Calculated properties

crystal, space group, functional, predicted energy of the 5d–4f luminescence of Ce³⁺ [eV]
Li4Sr2CaSi2N6, Cm, "an estimate of Ce³⁺'s light (r2SCAN+U ΔSCF and a learned potential's force constants, scaled to measurement)", 1.41